Simulation summary

With r2SCAN+rVV10, we obtain for CoPt3Ni4Si8 (Cm) a unit cell volume of 415.8 Å³ and a number of formula units Z of 2.

Calculations on LaAuS2 (No. 58) with r2SCAN+rVV10 yield a volume of the unit cell (Z = 2) of 201.6 Å³.

Calculations on BeMg2SSe2 (Imm2) with DFT (r2SCAN) yield a conventional cell volume of 261.6 Å³ and a number of formula units Z of 2.

With PET-OMat-S (machine-learned potential), we obtain for CaMgAu2Al (No. 22) a unit cell volume of 434.3 Å³ and a number of atoms in the cell of 20.

With vdW-DF-cx, we obtain for TiTaSe (No. 129) a volume of the unit cell of 109.1 Å³, a number of atoms in the cell of 6 and a volume per atom of 18.18 Å³.

Calculations on Ga3AlAs2P2 (No. 156) with DFT (PBE) yield a unit-cell volume (8 atoms) of 177.8 Å³ and a volume per atom of 22.23 Å³.

Calculations on Sr(BrO3)2 (No. 9) with DFT (r2SCAN) yield a volume of the unit cell of 574.2 Å³ and a number of atoms in the cell of 36.

Calculations on EuSe2 (No. 71) with PET-OMat-S (machine-learned potential) yield a unit-cell volume of 337.6 Å³ and a number of atoms in the cell of 12.

With DFT (LDA), we obtain for SnSi8C (R3m) a volume of the conventional unit cell (hexagonal axes) of 559.8 Å³ and a number of atoms in the cell of 30.

With PET-OMat-S (machine-learned potential), we obtain for FeCo6Ni (Pm) a unit-cell volume (Z = 1) of 87.66 Å³.

With r2SCAN+rVV10, we obtain for MnCrTe4 (No. 10) a unit cell volume of 157.7 Å³ and a number of formula units Z of 1.

Calculations on PbAl4Sb4S (R3m) with PET-OMat-S (machine-learned potential) yield a unit cell volume (hexagonal axes) of 938.7 Å³ and a number of formula units Z of 3.